| formula | symmetry | system | method | result |
|---|---|---|---|---|
| monoclinic zirconium oxide | - | vacancy–La defect pair (v_O–La_Zr) | hybrid DFT (HSE06) | net spin moment (charge +2) 1 μB; net spin moment (charge +1) 0 μB; net spin moment (charge 0) 1 μB; net spin moment (charge -1) 0 μB; net spin moment (charge -2) 1 μB |
| AgSbH₂F₈ | P1̄, #2 | - | r²SCAN+rVV10 | mean Bader charge (Ag) 0.85 e; mean Bader charge (Sb) 3.40 e; mean Bader charge (H) 0.76 e; mean Bader charge (F) -0.72 e |